{"formula": "Tm2Cu2In", "sg": "P4/mbm, no. 127", "xc": "r²SCAN", "constant-volume heat capacity (Cv, 50 K) [J/(mol K)]": 59.5, "constant-volume heat capacity (Cv, 100 K) [J/(mol K)]": 100.0, "constant-volume heat capacity (Cv, 200 K) [J/(mol K)]": 117.5, "constant-volume heat capacity (Cv, 298 K) [J/(mol K)]": 121.5, "constant-volume heat capacity (Cv, 600 K) [J/(mol K)]": 124.0, "constant-volume heat capacity (Cv, 1000 K) [J/(mol K)]": 124.5}
{"formula": "Ag2AlBS4", "sg": "I-4, no. 82", "xc": "r²SCAN", "constant-volume heat capacity (Cv, 50 K) [J/(mol K)]": 50.4, "constant-volume heat capacity (Cv, 100 K) [J/(mol K)]": 91.2, "constant-volume heat capacity (Cv, 200 K) [J/(mol K)]": 143.2, "constant-volume heat capacity (Cv, 298 K) [J/(mol K)]": 167.2, "constant-volume heat capacity (Cv, 600 K) [J/(mol K)]": 190.4, "constant-volume heat capacity (Cv, 1000 K) [J/(mol K)]": 196.0}